First-principles data

According to HSE06+SOC, holes in SrCu2SiSe4 [I222] has a thermopower S with 1e+18 carriers/cm³ at room temperature of 378 uV/K, a thermopower S with 1e+19 carriers/cm³ at room temperature of 190 uV/K and a thermopower S with 1e+20 carriers/cm³ at room temperature of 59 uV/K.
According to HSE06+SOC, p-type transport in ThRh<sub>2</sub> [P6<sub>3</sub>/mmc] has a thermopower S with 1e+18 carriers/cm³ at room temperature of 1 uV/K, a thermopower S with 1e+19 carriers/cm³ at room temperature of 1 uV/K, a thermopower S with 1e+20 carriers/cm³ at room temperature of 3 uV/K and a thermopower S with 1e+21 carriers/cm³ at room temperature of 16 uV/K.
According to r2SCAN+SOC, electrons in Ba(AsF6)F [P-1] has a thermopower S with 1e+18 carriers/cm³ at room temperature of -492 uV/K, a thermopower S with 1e+19 carriers/cm³ at room temperature of -296 uV/K, a thermopower S with 1e+20 carriers/cm³ at room temperature of -123 uV/K and a thermopower S with 1e+21 carriers/cm³ at room temperature of -30 uV/K.
At the r2SCAN+SOC level, electrons in the conduction band of YMgScS<sub>4</sub> [Imma] shows a thermopower S with 1e+18 carriers/cm³ at room temperature of -420 uV/K, a thermopower S with 1e+19 carriers/cm³ at room temperature of -229 uV/K, a thermopower S with 1e+20 carriers/cm³ at room temperature of -84 uV/K and a thermopower S with 1e+21 carriers/cm³ at room temperature of -49 uV/K.
At the r2SCAN+SOC level, p-type transport in bismuth metasilicate [C2/c] (remark: The holes are so heavy that they may hop rather than move in bands, which the calculation assumes) shows a thermopower S with 1e+18 carriers/cm³ at room temperature of 740 uV/K, a thermopower S with 1e+19 carriers/cm³ at room temperature of 541 uV/K and a thermopower S with 1e+20 carriers/cm³ at room temperature of 343 uV/K.
At the HSE06+SOC level, electrons in TlCl2 [I41/a] shows a thermopower S with 1e+18 carriers/cm³ at room temperature of -629 uV/K, a thermopower S with 1e+19 carriers/cm³ at room temperature of -431 uV/K, a thermopower S with 1e+20 carriers/cm³ at room temperature of -239 uV/K and a thermopower S with 1e+21 carriers/cm³ at room temperature of -80 uV/K.
At the r2SCAN+SOC level, holes in MgHgSn2As4 [I-4] (remark: The undoped crystal's own electrons and holes change the coefficient by 10 μV/K or more up to 10¹⁸ per cm³ at 300 K, up to 10¹⁹ at 600 K and up to 10²⁰ at 900 K, and the second set's often at heavier doping and lower temperature too. Those values, of which some even have their sign reversed, hang on the gap, and on giving electrons and holes the same relaxation time. r2SCAN usually makes a gap too narrow. HSE06 gives these bands a gap of 0.41 eV) shows a thermopower S with 1e+18 carriers/cm³ at room temperature of 262 uV/K, a thermopower S with 1e+19 carriers/cm³ at room temperature of 269 uV/K, a thermopower S with 1e+20 carriers/cm³ at room temperature of 118 uV/K and a thermopower S with 1e+21 carriers/cm³ at room temperature of 46 uV/K.
According to r2SCAN+SOC, electrons in the conduction band of CaLu<sub>2</sub>O<sub>4</sub> [Pnma] has a thermopower S with 1e+18 carriers/cm³ at room temperature of -472 uV/K, a thermopower S with 1e+19 carriers/cm³ at room temperature of -278 uV/K, a thermopower S with 1e+20 carriers/cm³ at room temperature of -110 uV/K and a thermopower S with 1e+21 carriers/cm³ at room temperature of -27 uV/K.
At the r2SCAN+SOC level, p-type transport in CuInHfS<sub>4</sub> [Imma] (remark: The undoped crystal's own electrons and holes change the coefficient by 10 μV/K or more up to 10¹⁸ per cm³ at 600 K and up to 10¹⁹ at 900 K, and the second set's often at heavier doping and lower temperature too. Those values, of which some even have their sign reversed, hang on the gap, and on giving electrons and holes the same relaxation time. r2SCAN usually makes a gap too narrow. HSE06 gives these bands a gap of 1.29 eV) shows a thermopower S with 1e+18 carriers/cm³ at room temperature of 571 uV/K, a thermopower S with 1e+19 carriers/cm³ at room temperature of 378 uV/K, a thermopower S with 1e+20 carriers/cm³ at room temperature of 214 uV/K and a thermopower S with 1e+21 carriers/cm³ at room temperature of 92 uV/K.
According to r2SCAN+SOC, electrons in the conduction band of Sr<sub>2</sub>LuNbO<sub>6</sub> double perovskite has a thermopower S with 1e+18 carriers/cm³ at room temperature of -540 uV/K, a thermopower S with 1e+19 carriers/cm³ at room temperature of -349 uV/K, a thermopower S with 1e+20 carriers/cm³ at room temperature of -206 uV/K and a thermopower S with 1e+21 carriers/cm³ at room temperature of -102 uV/K.
According to HSE06+SOC, electrons in the conduction band of Sr<sub>5</sub>SeS<sub>4</sub> [C2/m] has a thermopower S with 1e+18 carriers/cm³ at room temperature of -493 uV/K, a thermopower S with 1e+19 carriers/cm³ at room temperature of -297 uV/K, a thermopower S with 1e+20 carriers/cm³ at room temperature of -122 uV/K and a thermopower S with 1e+21 carriers/cm³ at room temperature of -31 uV/K.
According to HSE06+SOC, electrons in alpha-Bi2O2(SeO3) [Aem2] has a thermopower S with 1e+18 carriers/cm³ at room temperature of -553 uV/K, a thermopower S with 1e+19 carriers/cm³ at room temperature of -356 uV/K, a thermopower S with 1e+20 carriers/cm³ at room temperature of -171 uV/K and a thermopower S with 1e+21 carriers/cm³ at room temperature of -40 uV/K.